Computed values

1. SrRuAs2 in P4/nmm, No. 129: r²SCAN heat of formation -0.79 eV atom⁻¹